Simulation summary

cubic NiRh2S4 (Fd-3m, no. 227); DFT-r2SCAN; volume of the conventional unit cell (Z = 8): 907.8 Å³; volume per atom: 16.21 Å³
tetragonal W2IrCo (P4/mmm, no. 123); PET-OMat-S (machine-learned potential); unit cell volume: 56.83 Å³; number of formula units Z: 1
monoclinic Zr2Pt3Se10 (C2/m, no. 12); r2SCAN+D3(BJ); unit cell volume (30 atoms): 698.2 Å³
orthorhombic La4RhPt3 (Pmm2, no. 25); DFT-r2SCAN; cell volume (Z = 1): 198.9 Å³
SrAt2·2H2O (C2/c); DFT-r2SCAN; cell volume (36 atoms): 664.6 Å³; volume per atom: 18.46 Å³
monoclinic Ge5Si4C3 (Pm, no. 6); DFT-PBEsol; cell volume: 195.4 Å³; number of atoms in the cell: 12
triclinic V2Se3 (P1, no. 1); DFT-r2SCAN; volume of the unit cell (10 atoms): 210.4 Å³
rhombohedral Hg2SeTe (R3m, no. 160); r2SCAN+rVV10; unit cell volume (hexagonal axes): 763.5 Å³; number of formula units Z: 6; volume per atom: 31.81 Å³
monoclinic antimony selenide (C2/m, no. 12); PBE+D4; volume of the conventional unit cell (Z = 4): 529.8 Å³
tetragonal CaZnO2 (P-4m2, no. 115); SevenNet-0 (machine-learned potential); cell volume: 54.72 Å³; number of atoms in the cell: 4
monoclinic Cu2ZnY2Se5 (Cm, no. 8); r2SCANh (remark: doubtful: it relaxed to a cell whose proportions differ from the given one's by over 8%); volume of the conventional unit cell (Z = 2): 518.3 Å³
monoclinic TiTa2C3 (C2/m, no. 12); DFT-PBEsol; cell volume V (12 atoms): 127.4 Å³; volume per atom: 10.62 Å³